With r2SCAN+D3(BJ), we obtain for c-N4Zr3 [I-43d, no. 220] (under biaxial strain of +0.5% in the (110) plane) an E_strained − E_unstrained of 0.685 meV per atom and an average in-plane stress (tensile positive) of 1.974 GPa.
Calculations on FScSe [C2/m, no. 12] (under biaxial strain of +2.25% in the (001) plane) with r2SCAN+D3(BJ) yield an E_strained − E_unstrained of 7.168 meV per atom and an average in-plane stress (tensile positive) of 2.852 GPa.
Calculations on BrIKRb [P4/mmm, no. 123] (under biaxial strain of +0.8% in the (110) plane) with GGA-PBEsol yield an E_strained − E_unstrained of 0.486 meV per atom and an average in-plane stress (tensile positive) of 0.250 GPa.
Calculations on Mg3O4Zn [C2/m, no. 12] (under biaxial strain of +0.75% in the (100) plane) with r²SCAN yield an E_strained − E_unstrained of 1.250 meV per atom and an average in-plane stress (tensile positive) of 2.990 GPa.
With WC, we obtain for KNa2P [Pmmn] (+1.5% biaxial strain in the (001) plane) an E_strained − E_unstrained of 1.226 meV per atom and an average in-plane stress (tensile positive) of 0.463 GPa.
Calculations on Cu3Ge4O12Sr [Im-3, no. 204] ((001) plane strained biaxially by +2%, remaining dimensions unchanged) with PET-OMat-S (machine-learned potential) yield an E_strained − E_unstrained of 10.74 meV per atom and an average in-plane stress (tensile positive) of 8.137 GPa.
Calculations on In3AsS3 [Cm] (-1.5% biaxial strain in the (010) plane) with r²SCAN yield an E_strained − E_unstrained of 2.801 meV per atom and an average in-plane stress (tensile positive) of -1.025 GPa.
With SevenNet-0 (machine-learned potential), we obtain for Al2In3P2Sb3 [R3m, no. 160] (under biaxial strain of +1.5% in the (0001) plane) an E_strained − E_unstrained of 3.040 meV per atom and an average in-plane stress (tensile positive) of 1.063 GPa.
With r²SCAN, we obtain for Cd3LiO4Rb [Cm, no. 8] (+0.5% [010] uniaxial strain) an E_strained − E_unstrained of 0.086 meV per atom and a uniaxial stress (tension positive) of 0.351 GPa.
Calculations on C3HfZr2 [P3m1, no. 156] (under biaxial strain of +1.6% in the (0001) plane) with GGA-PBEsol yield an E_strained − E_unstrained of 5.210 meV per atom and an average in-plane stress (tensile positive) of 3.242 GPa.
With LDA, we obtain for MgCdSSe [P3m1] (+1% biaxial strain in the (0001) plane) an E_strained − E_unstrained of 1.512 meV per atom and an average in-plane stress (tensile positive) of 0.874 GPa.
Calculations on Hf2Se7TeZr2 [Pm, no. 6] (-1.5% [100] uniaxial strain) with MACE-MPA-0+D3(BJ) (machine-learned potential) yield an E_strained − E_unstrained of 1.749 meV per atom and a uniaxial stress (tension positive) of -1.507 GPa.
Calculations on Au (-3% [001] uniaxial strain) with r2SCAN+SOC (remark: doubtful: the k-mesh, or the interpolation on it, may be too coarse) yield an E_strained − E_unstrained of -0.366 meV per atom and a uniaxial stress (tension positive) of -0.538 GPa.
With r²SCAN, we obtain for Ca2InO6Sb [C2/m, no. 12] ((100) plane strained biaxially by +1.6%, remaining dimensions unchanged) an E_strained − E_unstrained of 7.629 meV per atom and an average in-plane stress (tensile positive) of 5.797 GPa.
Calculations on SnCdTe2 [P3m1] (+3% biaxial strain in the (0001) plane, other dimensions held) with LDA yield an E_strained − E_unstrained of 13.42 meV per atom and an average in-plane stress (tensile positive) of 2.052 GPa.
Calculations on MgO2Zn [P3m1, no. 156] (+4.5% [0001] uniaxial strain) with MACE-MPA-0 (machine-learned potential) yield an E_strained − E_unstrained of 10.04 meV per atom and a uniaxial stress (tension positive) of 6.143 GPa.
Calculations on Cs2S3Si [C2/m, no. 12] (-2.25% [010] uniaxial strain) with GGA-PBEsol yield an E_strained − E_unstrained of 1.805 meV per atom and a uniaxial stress (tension positive) of -0.823 GPa.
With PET-OMat-S (machine-learned potential), we obtain for As4Ba2In2Sr [C2/m, no. 12] ((001) plane strained biaxially by +2.4%, remaining dimensions unchanged) an E_strained − E_unstrained of 8.772 meV per atom and an average in-plane stress (tensile positive) of 1.768 GPa.
With LDA, we obtain for I3Sc [R-3, no. 148] (under biaxial strain of -1.5% in the (0001) plane) an E_strained − E_unstrained of 2.438 meV per atom and an average in-plane stress (tensile positive) of -0.749 GPa.
With LDA, we obtain for AlGa4InN6 [P3, no. 143] (-0.5% [0001] uniaxial strain) an E_strained − E_unstrained of 0.301 meV per atom and a uniaxial stress (tension positive) of -1.574 GPa.
With rMS-RPBEl, we obtain for Cd2Hg2STe3 [P3m1, no. 156] (under biaxial strain of -0.5% in the (0001) plane) an E_strained − E_unstrained of 0.455 meV per atom and an average in-plane stress (tensile positive) of -0.337 GPa.
Calculations on MoO6W [P4mm, no. 99] (under biaxial strain of -2% in the (001) plane) with GGA-PBEsol yield an E_strained − E_unstrained of 14.91 meV per atom and an average in-plane stress (tensile positive) of -8.165 GPa.
With r²SCAN, we obtain for W3Mo2 [Fmmm] (-0.75% uniaxial strain along [001]) (remark: doubtful) an E_strained − E_unstrained of 1.012 meV per atom.
With r²SCAN, we obtain for GeHf2 [I4/mcm, no. 140] (-3% [110] uniaxial strain) an E_strained − E_unstrained of 12.73 meV per atom and a uniaxial stress (tension positive) of -7.129 GPa.
With PET-MAD-S 1.6+D3(BJ) (machine-learned potential), we obtain for A-La2O3 (under uniaxial strain of +1.5% in the [1-100] direction, other dimensions fixed) an E_strained − E_unstrained of 2.253 meV per atom and a uniaxial stress (tension positive) of 2.905 GPa.
With GGA-PBEsol, we obtain for Ge2Si3 [Imma, no. 74] (under biaxial strain of +2% in the (010) plane) an E_strained − E_unstrained of 9.477 meV per atom and an average in-plane stress (tensile positive) of 3.595 GPa.
With r²SCAN, we obtain for FTeY [P63/mmc, no. 194] (under uniaxial strain of +3.6% in the [11-20] direction, other dimensions fixed) an E_strained − E_unstrained of 9.377 meV per atom and a uniaxial stress (tension positive) of 3.392 GPa.
Calculations on FMgO2Sb [P21/m, no. 11] (-1% [001] uniaxial strain) with rVV10 yield an E_strained − E_unstrained of 0.296 meV per atom and a uniaxial stress (tension positive) of -0.715 GPa.
Calculations on MoNb3Ru2 [P4/mmm, no. 123] (under biaxial strain of -2% in the (001) plane) with MACE-MPA-0 (machine-learned potential) yield an E_strained − E_unstrained of 12.98 meV per atom and an average in-plane stress (tensile positive) of -5.912 GPa.
With SevenNet-0 (machine-learned potential), we obtain for AlAs3Ga3P [Pmm2, no. 25] (under biaxial strain of +1.5% in the (001) plane) an E_strained − E_unstrained of 2.997 meV per atom and an average in-plane stress (tensile positive) of 1.383 GPa.
Calculations on alpha-Si3N4 [P31c] (+2.25% shear strain between [0001] and [11-20]) with GGA-PBEsol yield an E_strained − E_unstrained of 2.045 meV per atom and a shearing stress (τ) of 2.772 GPa.
With SevenNet-0 (machine-learned potential), we obtain for CdF6Tl2Zn [P4/mmm, no. 123] (under biaxial strain of +2.4% in the (001) plane) an E_strained − E_unstrained of 5.843 meV per atom and an average in-plane stress (tensile positive) of 2.263 GPa.